| compound | space group | system | method | result |
|---|---|---|---|---|
| rhombohedral Sb2S3 (antimony sulfide) | R-3m | - | r2SCAN+rVV10 | elastic tensor component C11 101 GPa; elastic tensor component C12 31.2 GPa; elastic tensor component C13 18.3 GPa; elastic tensor component C33 37.7 GPa; elastic tensor component C44 17.0 GPa; elastic tensor component C14 -8.0 GPa |
| hexagonal MgRhZn6 | P6/mmm | - | r²SCAN | Im ε_inter at ħω = 0.5 eV 22; Im ε_inter at ħω = 0.75 eV 38; Im ε_inter at ħω = 1 eV 44; Im ε_inter at ħω = 1.25 eV 39; Im ε_inter at ħω = 1.5 eV 41; Im ε_inter at ħω = 2 eV 29 |
| tetragonal CaPt2ZnGa | I-4m2 | - | r²SCAN | unscreened free-carrier plasma energy ħω_p 5.99 eV; lowest plasmon energy 11.80 eV; LSPR quality factor −ε′/ε″ (λ = 633 nm) 0.45; solar energy absorption of an opaque layer 35 %; luminous transmittance of a 10 nm thick film 34 %; hyperbolic window width 0.00 eV |
| orthorhombic SiS2 | Ibam | (010) surface, ending in S over Si | r2SCAN+rVV10 | surface formation energy 0.11 J m-2 |